Computed values

crystal; symmetry; functional; bulk over shear modulus; longitudinal sound speed [km/s]; transverse sound speed [km/s]; mean sound speed [km/s]; Debye temperature [K]; minimum lattice thermal conductivity [W/(m K)]
C20H18I4N4O2; P-1; r2SCAN+rVV10; 2.14; 3.52; 1.89; 2.11; 268; 0.74